Simulation summary

- ordered SrRh₂Sn₀.₅Ge₁.₅ (P4̄m2): DFT (r2SCAN) modulus of elasticity in shear 39.2 GPa, E 105 GPa, Poisson's ratio σ 0.34, density 7.87 g/cc, bulk modulus 113 GPa, universal anisotropy factor A_U 0.31
- Li(NH₃)B₃H₈ (Cc): r²SCAN+rVV10 centroid of the Li-projected phonon DOS 351 cm^-1, centroid of the B-projected phonon DOS 605 cm^-1, centroid of the N-projected phonon DOS 488 cm^-1, centroid of the H-projected phonon DOS 1448 cm^-1
- Cr3Mo on amorphous SiO2: DFT (r2SCAN) (remark: a learned potential made the glass) gate electrode EWF 3.908 eV, work function of the separated electrode 3.966 eV
- C₄H₃BrN₂O (P2₁/c): r²SCAN+rVV10 electron effective mass 4.40 m₀
- MgSc₂Al₉ (P4/mmm): OFR2 density of electronic states g(E) within roughly 0.4 eV on either side of the Fermi level 0.374 states/eV per atom
- PtTe2 (P-3m1), -0.8% biaxial strain in the (0001) plane: rev-vdW-DF2 wavenumber of the lowest-lying optical phonon at the Brillouin zone centre (negative if imaginary) 109.0 cm^-1
- ScHfTaO₆ (P3̄1c): SevenNet-0 (machine-learned potential) wavenumber of the lowest-lying optical phonon at the Brillouin zone centre (negative if imaginary) 47.98 cm^-1
- SmCoC2 (Amm2): DFT (r2SCAN) ħω_p 2.1 eV, rms electron speed at E_F 0.26 ×10⁶ m/s, electronic density of states N(E_F) for both spin directions 0.32 per eV per atom, electron–phonon coupling constant λ 0.25, transport electron-phonon coupling constant 0.27, phonon energy ħω where cumulative λ_tr(ω) reaches λ_tr/2 28 meV